Calculated properties

Within PET-OMAD-S (machine-learned potential), orthorhombic AsAlNP (P2221) is found to have a volume of the conventional unit cell of 127.5 Å³ and a number of atoms in the cell of 8.
Within r2SCANh, orthorhombic DyFeO3 (Pnma) is found to have a unit-cell volume (Z = 4) of 222.4 Å³.
trigonal PbAg2S2 (P-3m1) was studied in r²SCAN, where its unit-cell volume equals 111.3 Å³ and its number of atoms in the cell equals 5.
Within Stillinger-Weber (force field), monoclinic CdHgSe2 (Cm) is found to have a cell volume V (16 atoms) of 446.6 Å³.
Within r²SCAN, Cd4SeTe3 (Amm2) is found to have a cell volume of 537.8 Å³, a number of atoms in the cell of 16 and a volume per atom of 33.61 Å³.
Within r2SCAN+U, tetragonal Cs2NiF4 (P4/mmm) is found to have a unit cell volume of 257.3 Å³ and a number of atoms in the cell of 14.
rhombohedral Sn7As18 (R-3m) was studied in r2SCAN+rVV10, where its unit cell volume (hexagonal axes) equals 1896 Å³ and its number of formula units Z equals 3.
Within GGA-PBEsol, monoclinic GaNbO4 (C2/m) is found to have a unit-cell volume of 298.9 Å³ and a number of atoms in the cell of 24.